First-principles data

At the PET-OMat-S (machine-learned potential) level, Tl2Ga2SeTe3 (Pma2) shows a unit cell volume of 502.7 Å³ and a number of formula units Z of 2.
According to HSE06, AgZn2InSe4 (silver zinc indium selenide) (I-42m) has a unit cell volume (Z = 2) of 409.0 Å³.
According to r2SCAN, SnO2 (P21) has a unit cell volume of 266.5 Å³ and a number of atoms in the cell of 12.
At the PBEsol level, SnPbSi (tin lead silicide) (Cm) shows a unit cell volume (Z = 4) of 372.2 Å³.
At the PBE level, half-Heusler MgPdSb (F-43m) shows a unit cell volume of 256.3 Å³ and a number of atoms in the cell of 12.
According to r2SCAN, Ca3Ga2Si4 (calcium gallium silicide) (P-62m) has a unit cell volume of 188.6 Å³ and a number of atoms in the cell of 9.
According to HSE12s, SrCaAsI (R3m) has a unit cell volume (hexagonal axes) of 403.9 Å³ and a number of formula units Z of 3.
According to HISS, LuFeZn4 intermetallic (F-43m) has a unit cell volume (24 atoms) of 383.3 Å³.
At the r2SCAN level, Ti2Ta4ZnGe (titanium tantalum zinc germanide) (P4/mmm) shows a unit cell volume (Z = 1) of 133.3 Å³ and a volume per atom of 16.66 Å³.
According to PBEsol, Ba2MoWO6 (barium molybdenum tungsten oxide) (Fm-3m) (remark: doubtful) has a unit cell volume of 522.0 Å³ and a number of formula units Z of 4.
According to r2SCAN, Li5Tl intermetallic (F-43m) has a unit cell volume of 445.4 Å³, a number of atoms in the cell of 24 and a volume per atom of 18.56 Å³.
According to r²SCAN+rVV10, Tb7RhI12 (terbium rhodium iodide) (R-3) has a unit cell volume (hexagonal axes) of 2215 Å³ and a number of atoms in the cell of 60.